Computed values

r2SCAN+rVV10 gives hexagonal Hf-Mn-Al compound Hf$_{2}$Mn$_{2}$Al$_{3}$ (space group P6/mmm) (remark: not the ground state) a total magnetic moment of 6.11 μB per formula unit.
DFT (r2SCAN) gives orthorhombic BaKPS$_{4}$ (space group Pnma) a net magnetic moment of 0.00 μB/formula unit.